Calculations on a Ba-on-Sr substitution in SrSeO$_3$ (P2$_1$/m) (in the growth limit that most favours this defect) with r²SCAN with HSE06 band edges (remark: further charges may be stable) yield a formation energy at the VBM for charge state 0 of 0.29 eV.

Calculations on Sc$_3$Cu$_8$Zn (R3m) with r2SCAN yield a V$_{zz}$(Zn) of 0.32 ×10²¹ V/m², a quadrupole asymmetry parameter for zinc of 0.00, a magnitude of e²qQ/h at the Zn site of 0.947 MHz and a highest-frequency Zn NQR line of 0.284 MHz.

With r²SCAN with spin–orbit coupling, we obtain for Mg6Bi2PN (Fm-3m) a VB split-off energy of 1.39 eV, a magnitude of the valence-band spin splitting of 0.00 meV, a coefficient α of the SOC-induced valence-band spin splitting of 0.00 eV Å, a conduction-electron spin splitting of 0.00 meV and a conduction band spin splitting parameter α$_c$ of 0.00 eV Å.

Calculations on KLaGeS4 (P21) with r²SCAN+rVV10 yield a shear modulus of elasticity of 14.8 GPa, a Young's modulus of elasticity of 37.0 GPa, a lateral contraction ratio ν of 0.25, a ρ of 3.43 g/cc, a bulk modulus under hydrostatic loading of 24.2 GPa and a universal anisotropy of 0.68.

Calculations on Ca2Ru3CuGe4 (P-4m2) with r2SCAN yield a shear modulus of elasticity of 47.3 GPa, a Young's modulus of elasticity of 123 GPa, a lateral contraction ratio ν of 0.30, a ρ of 6.85 g/cc and a bulk modulus under hydrostatic loading of 102 GPa.

Calculations on Ba$_2$Ca$_2$As$_2$O (I4/mmm) with r²SCAN+rVV10 yield a volume per atom of 26.6 A^3/atom.

Calculations on Ba$_2$GeBi$_2$ (P2$_1$/c) with r²SCAN+rVV10 yield a DOS-weighted average of E − E$_{VBM}$ over occupied Bi 6s states of -10.44 eV, a bismuth 6p occupation number per atom of 4.3 and a DOS-weighted average of E − E$_{VBM}$ over occupied Bi 6p states of -1.69 eV.

With r²SCAN+U shifted to the HSE06 gap, we obtain for CoTiF6 (R-3) a photon energy hν at the 1 per micron onset of direct absorption of 3.96 eV, a computed absorption onset relative to the band gap of 0.02 eV, a photon energy hν at the 10 per micron onset of direct absorption of 4.01 eV, an absorption coefficient at 589 nm from direct transitions of 0.00 per μm and an ideal solar conversion efficiency of a 0.5 micron thick PV cell without phonon-assisted absorption of 0.0 %.